{"formula": "Tl3Np2PuSe6", "sg": "No. 12", "xc": "r2SCAN+rVV10", "unit cell volume (Z = 2) [Å³]": 719.5}